Calculated properties

With r²SCAN+D3(BJ), we obtain for AgF2H [P6_3/mmc, hexagonal] a unit cell volume (Z = 2) of 110.1 Å³.